Computed values

[HISS] InGa3TiSb5 (space group R3m) (remark: another spin order may be lower): net moment = 1.05 μB per formula unit
[r²SCAN+rVV10] Rb1 S8 W4 (space group P-6m2): net moment = 0.00 μB per formula unit
[DFT-r2SCAN] O32 Sb12 Ta3 V1 (space group P1) (remark: the magnetic order is undecided): net moment = 2.00 μB per formula unit
[DFT-r2SCAN] As4 Be1 Ge2 Hg1 (space group I-4): net moment = 0.00 μB per formula unit